DFT results

F6HgLiRb (P312, trigonal), (11-20) face, 5.4 Å thick film | HSE12s+SOC | calculated direct gap Eg,dir: 1.587 eV
F3Nb2O2 (C2/c, monoclinic) | r2SCAN shifted to the HSE06 gap | refractive index (589 nm, 34° from c): 1.78 | index of refraction for b-polarized light (589 nm): 1.91 | principal refractive index at 589 nm (55° from a): 3.44
F2O6P2Ti (P-3, trigonal) | r2SCAN+rVV10 | per-axis rms displacement of Ti atoms from equilibrium at 0 K: 0.042 Å | per-axis rms displacement of P atoms from equilibrium at 0 K: 0.042 Å | per-axis rms displacement of O atoms from equilibrium at 0 K: 0.061 Å | per-axis rms displacement of F atoms from equilibrium at 0 K: 0.066 Å
Mo3Nb3W2 (Immm, orthorhombic) | PET-OMat-S (machine-learned potential) (remark: without LO-TO splitting) | top zone-centre optical mode: 260 cm-1
Ba4GeP (P4/mmm, tetragonal), under +5.4% shear between [110] and [001] | DFT-r2SCAN | lowest ω_opt(Γ) (< 0 if imaginary): 33.01 cm-1
Sr3NiIn3Ge2 (P-62m) | DFT-r2SCAN | ρλ product along the least favorable axis: 37.5 ×10⁻¹⁶ Ω m²
ordered Cd0.8Zn0.2Se0.4Te0.6 (Imm2, orthorhombic) | PET-OMat-S (machine-learned potential) | lowest ω_opt(Γ) (< 0 if imaginary): 31.29 cm-1
Rb2Pb(SeO4)2 (R-3m), (01-12) surface, ending in O over Rb | DFT-r2SCAN | mean in-plane tensile surface stress: 0.7 N/m
Cu3Ga4La2Ni (P-4m2, tetragonal) | DFT-r2SCAN | bare intraband plasma frequency ħω_p: 4.42 eV | minimum principal-axis bare plasma energy ħω_p,min: 3.61 eV | position of the lowest plasmon resonance: 13.31 eV | LSPR quality factor −ε′/ε″ (λ = 633 nm): 0.32 | fraction of incident sunlight absorbed by an opaque specimen: 37 % | luminous transmittance T_lum for a 10 nm thin film: 32 %
film of NbP(001) [I4_1md] on Ga2Te5(101) [I4/m] | r2SCAN+rVV10 with HSE06 band edges (remark: this method failed a lab check: a barrier's change between two metals on one substrate) | electron barrier height: 1.10 eV
ordered Mg0.125Cd0.875O (P3m1, trigonal), Li_Mg center, at the allowed chemical potentials that minimize its formation energy | r2SCAN with HSE06 band edges | midgap formation energy: 1.41 eV
Ni3Pt4Si (I4/mmm, tetragonal) | DFT-r2SCAN | Ni 3d PDOS at EF (states/eV/Ni atom): 1.63 | Pt 5d PDOS at EF (states/eV/Pt atom): 0.59 | Si 3p PDOS at EF (states/eV/Si atom): 0.22
Sn3Sr (R-3m, rhombohedral) | Eliashberg theory (on r2SCAN's linear response, with PBEsol's spin-orbit correction) | linear specific heat coefficient γel (r2SCAN, incl. any SOC correction): 6.69 mJ/(mol K²) | anisotropic Eliashberg Tc with the r2SCAN functional (incl. SOC correction, if any): 2.5 K | electron-phonon interaction constant λ: 0.74 | superconducting transition temperature from isotropic Eliashberg theory: 2.5 K | relative width of the superconducting gap distribution on the Fermi surface in r2SCAN, with any spin-orbit coupling correction: 23 % | clean-limit London penetration depth (r2SCAN, with any spin-orbit correction): 83 nm
FePt9Y2 (P4/mmm, tetragonal) | DFT-r2SCAN | 4d orbital population per Y atom (occupied states): 2.2 | barycentre of the filled part of the Y 4d band referenced to the Fermi energy: -3.41 eV | 3d orbital population per Fe atom (occupied states): 6.3 | barycentre of the filled part of the Fe 3d band referenced to the Fermi energy: -4.24 eV | 5d orbital population per Pt atom (occupied states): 9.0 | barycentre of the filled part of the Pt 5d band referenced to the Fermi energy: -3.22 eV
Bi2Pb3Se4Te2 (R-3m, rhombohedral), (0001) face | r2SCAN+rVV10 | surface ionisation energy: 5.45 eV
HoNiSn (Pnma, orthorhombic) | r2SCAN, from the optical spectrum | conduction-electron plasma energy: 3.58 eV
Br4CdMn (R-3m, rhombohedral) | r2SCAN+U+rVV10 | average electron effective mass: 0.33 m_e
Ni4PtZr (F-43m, cubic), under 2.5 GPa | DFT-HSE06 | calculated band gap: 0.00 eV
B6F2O11Sr3 (P2_1, monoclinic), O_i center | DFT-HSE06 | charge-state transition level (0/+1) referenced to the VBM: 1.20 eV | charge-state transition level (0/+1) under the CBM: 6.04 eV | charge-state transition level (-1/0) referenced to the VBM: 2.36 eV | charge-state transition level (-1/0) under the CBM: 4.88 eV | charge-state transition level (-2/-1) referenced to the VBM: 2.72 eV | charge-state transition level (-2/-1) under the CBM: 4.53 eV
Hf2N2S (P-3m1, trigonal) | HSE06 + SOC | ni(900 K): 7.1e+14 cm^-3
SrRu0.5As1.5O6 (P-31m), random alloy | DFT-HSE06 | calculated band gap: 2.36 eV
CdTe, In_Cd–Cl_Te center | DFT-r2SCAN | binding energy for (Cl_Te–In_Cd)^•• from Cl_Te^• + In_Cd^• (positive means attraction): -0.47 eV
FrO5Rb5Zn2 (Cm, monoclinic) | DFT-r2SCAN | average electron effective mass: 0.38 m_e
AsSc5Te5 (C2/m, monoclinic), (0 0 1) face, outermost layer half a plane of Te, subsurface Te and Sc | r2SCAN+rVV10 | mean in-plane tensile surface stress: 0.7 N/m
Al2O3 (Pna2_1, orthorhombic), C_O center, 4a (0.02, 0.82, 0.13) | r2SCAN with HSE06 band edges | charge-state transition level (+3/+4) referenced to the VBM: 1.73 eV | charge-state transition level (+3/+4) under the CBM: 5.27 eV | charge-state transition level (+2/+3) referenced to the VBM: 2.33 eV | charge-state transition level (+2/+3) under the CBM: 4.67 eV | charge-state transition level (+1/+2) referenced to the VBM: 2.40 eV | charge-state transition level (+1/+2) under the CBM: 4.60 eV
IrRhSr2 (Cm, monoclinic) | r2SCAN+rVV10 | Sr 4d PDOS at EF (states/eV/Sr atom): 0.46 | Rh 4d PDOS at EF (states/eV/Rh atom): 0.76 | Ir 5d PDOS at EF (states/eV/Ir atom): 0.85
Cu17NiP9 (I-4m2, tetragonal), (1 0 0) face, without spin polarization | DFT-r2SCAN | workfunction: 4.75 eV
AlCrZr (Imma, orthorhombic) | DFT-r2SCAN | Drude plasma frequency: 2.00 eV | rms electron group velocity at EF: 2.23 ×10⁵ m/s | ρλ: 29.5 ×10⁻¹⁶ Ω m² | smallest principal plasma frequency: 1.73 eV | maximum plasma frequency: 2.40 eV | best-axis ρλ: 21.5 ×10⁻¹⁶ Ω m²
AgAl2Ca8 (Immm, orthorhombic) | DFT-r2SCAN | avg. Bader charge (Ca): 1.12 e | avg. Bader charge (Ag): -2.72 e | avg. Bader charge (Al): -3.13 e
SrMgP3O2N5 (P21/c), N vacancy, site 4e at 0.32 0.02 0.7 | r2SCAN with HSE06 band edges (remark: further charges may be stable) | luminescence band width at 300 K for capture of a hole by the defect with charge 0: 0.78 eV
Al2N4Sr3 (Pnna, orthorhombic), T/K = 300 | DFT-r2SCAN | third- to second-order force ratio F3/F2 in percent at classical thermal displacements: 14 | four-phonon share of heat-carrying phonon scattering in per cent: 6 | off-diagonal contribution to lattice thermal conductivity in percent: 15
SrO(100) [Fm-3m] grown on Al2O3(100) [C2/m] | r2SCAN+rVV10 with HSE06 band edges | VBO (film relative to the substrate): 1.10 eV | CBO (film relative to the substrate): -0.762 eV